Simulation summary

Calculations on Zr on the Bi site in Bi3 In1 Se8 Sn2 in C2/m, monoclinic (site 2a at 0 0 0) with hybrid DFT (HSE06) yield a transition level above valence band (+1/0) of 0.65 eV and a transition level below conduction band (+1/0) of 0.00 eV.
Calculations on H in an interstitial position in Cd1 Te3 Zn2 in Cc, monoclinic with r²SCAN+rVV10 with HSE06 band edges yield a transition level above valence band (+1/-1) of 1.03 eV and a transition level below conduction band (+1/-1) of 0.99 eV.
With r²SCAN with HSE06 band edges, we obtain for the Sr self-interstitial in O3 Sr1 Ti1 in R-3c, rhombohedral (remark: By its imaginary polar vibration the perfect crystal would distort at 0 K, and these numbers are for the undistorted form) a transition level above valence band (+2/+1) of 3.40 eV, a transition level below conduction band (+2/+1) of 0.00 eV, a transition level above valence band (+1/0) of 3.40 eV and a transition level below conduction band (+1/0) of 0.00 eV.
Calculations on F on the Te site in Cd3 Mg1 Te4 in Amm2, orthorhombic (site 2b at 0.5 0 0.12) with r²SCAN+rVV10 with HSE06 band edges yield a transition level above valence band (+1/-1) of 1.30 eV and a transition level below conduction band (+1/-1) of 0.61 eV.
With DD-RSH-CAM, we obtain for a vacant O site in B6 Hf1 O18 Sr7 in R-3, rhombohedral (site 18f at 0.01 0.74 0.8) a transition level above valence band (+2/+1) of 4.59 eV, a transition level below conduction band (+2/+1) of 3.69 eV, a transition level above valence band (+1/0) of 4.99 eV, a transition level below conduction band (+1/0) of 3.30 eV, a transition level above valence band (0/-1) of 7.42 eV and a transition level below conduction band (0/-1) of 0.86 eV.
Calculations on Li on the Mg site in Mg1 O6 P2 in C2/c, monoclinic (site 4c at 0.25 0.25 0) with DD-RSH-CAM (remark: further charges may be stable) yield a transition level above valence band (0/-1) of 3.15 eV and a transition level below conduction band (0/-1) of 7.54 eV.
With r²SCAN with HSE06 band edges, we obtain for a vacant O site in rhombohedral perovskite LaAlO3 (remark: further charges may be stable) a transition level above valence band (+2/+1) of 3.50 eV, a transition level below conduction band (+2/+1) of 1.81 eV, a transition level above valence band (+1/0) of 3.95 eV and a transition level below conduction band (+1/0) of 1.37 eV.
With r²SCAN+rVV10 with HSE06 band edges, we obtain for a vacant Ba site in Ba1 Se2 in C2/c, monoclinic (remark: further charges may be stable) a transition level above valence band (+2/+1) of 0.06 eV, a transition level below conduction band (+2/+1) of 1.58 eV, a transition level above valence band (+1/0) of 0.52 eV, a transition level below conduction band (+1/0) of 1.12 eV, a transition level above valence band (0/-1) of 0.63 eV and a transition level below conduction band (0/-1) of 1.01 eV.
Calculations on Ti on the Nb site in N3 Nb1 Sr2 in C2/c, monoclinic with hybrid DFT (HSE06) yield a transition level above valence band (+3/+2) of 0.50 eV and a transition level below conduction band (+3/+2) of 2.86 eV.
Calculations on P on the Si site in α-quartz SiO2 in P3_221, trigonal with PBE0 yield a transition level above valence band (+1/-1) of 6.42 eV.
With hybrid DFT (HSE06), we obtain for a Se-on-Cd antisite defect in Cd4 Se5 Zn1 in R3m, rhombohedral (site 3a at 0 0 0.4) (remark: further charges may be stable) a transition level above valence band (+2/+1) of 0.16 eV, a transition level below conduction band (+2/+1) of 1.41 eV, a transition level above valence band (+1/0) of 0.43 eV, a transition level below conduction band (+1/0) of 1.13 eV, a transition level above valence band (0/-2) of 1.49 eV and a transition level below conduction band (0/-2) of 0.07 eV.
Calculations on As on the O site in bixbyite In2O3 with DD-RSH-CAM yield a transition level above valence band (+3/+1) of 2.79 eV and a transition level below conduction band (+3/+1) of 0.91 eV.
With r²SCAN with HSE06 band edges, we obtain for Ar in an interstitial position in B-Ta2O5 (remark: further charges may be stable) a transition level above valence band (+3/0) of 1.61 eV and a transition level below conduction band (+3/0) of 3.09 eV.
With hybrid DFT (HSE06), we obtain for a vacant Y site in Rb2 Sc1 Te4 Y1 in P2/m, monoclinic a transition level above valence band (-1/-3) of 0.90 eV and a transition level below conduction band (-1/-3) of 0.86 eV.
Calculations on H in an interstitial position in Cu1 Lu1 S3 Sr1 in Cmcm, orthorhombic with hybrid DFT (HSE06) yield a transition level above valence band (+1/-1) of 1.70 eV and a transition level below conduction band (+1/-1) of 0.57 eV.
Calculations on Sb on a lattice site in 4H-Ge in P6_3/mmc, hexagonal (site 4f at 1/3 2/3 0.16) with r²SCAN with HSE06 band edges yield a transition level above valence band (+1/0) of 0.56 eV and a transition level below conduction band (+1/0) of 0.01 eV. When Ge (phase not stated) is measured, the defect level below the conduction band is 9.6 meV (for Sb, 9 K, donor, optical absorption).
Calculations on Sb on the Ge site in Ag2 Ge1 Hg1 S2 Te2 in C2, monoclinic with r²SCAN+rVV10 with HSE06 band edges (remark: further charges may be stable) yield a transition level above valence band (+1/-1) of 0.72 eV and a transition level below conduction band (+1/-1) of 0.14 eV.
With hybrid DFT (HSE06), we obtain for F on the O site in Cd4 O1 S3 in Pmn2_1, orthorhombic a transition level above valence band (+1/0) of 1.75 eV and a transition level below conduction band (+1/0) of 0.02 eV.
With hybrid DFT (HSE06), we obtain for the O self-interstitial in Al1 Ga3 O6 in P-1, triclinic a transition level above valence band (+1/0) of 1.19 eV, a transition level below conduction band (+1/0) of 3.44 eV, a transition level above valence band (0/-2) of 3.28 eV and a transition level below conduction band (0/-2) of 1.35 eV.
Calculations on a Pd-on-Na antisite defect in Na2 O2 Pd1 in Immm, orthorhombic with hybrid DFT (HSE06) yield a transition level above valence band (+1/0) of 0.60 eV, a transition level below conduction band (+1/0) of 2.51 eV, a transition level above valence band (0/-1) of 1.93 eV and a transition level below conduction band (0/-1) of 1.18 eV.
With r²SCAN with HSE06 band edges, we obtain for the O self-interstitial in brannerite-type MgV2O6 a transition level above valence band (+1/0) of 1.49 eV, a transition level below conduction band (+1/0) of 2.66 eV, a transition level above valence band (0/-2) of 2.89 eV and a transition level below conduction band (0/-2) of 1.26 eV.
Calculations on a vacant O site in β-Ca2SiO4 in P2_1/c, monoclinic (site 4e at 0.15 0.17 0.14) with hybrid DFT (HSE06) yield a transition level above valence band (+2/0) of 3.79 eV, a transition level below conduction band (+2/0) of 2.86 eV, a transition level above valence band (0/-1) of 6.25 eV and a transition level below conduction band (0/-1) of 0.39 eV.
Calculations on a Zn-on-vanadium antisite defect in α-Zn2V2O7 with r²SCAN with HSE06 band edges (remark: further charges may be stable) yield a transition level above valence band (+2/+1) of 1.56 eV, a transition level below conduction band (+2/+1) of 2.48 eV, a transition level above valence band (+1/0) of 1.75 eV, a transition level below conduction band (+1/0) of 2.28 eV, a transition level above valence band (0/-2) of 2.16 eV and a transition level below conduction band (0/-2) of 1.87 eV.
Calculations on F on the Se site in Hf2 N2 Se1 in P6_3/mmc, hexagonal with DD-RSH-CAM yield a transition level above valence band (+1/0) of 1.54 eV and a transition level below conduction band (+1/0) of 0.01 eV.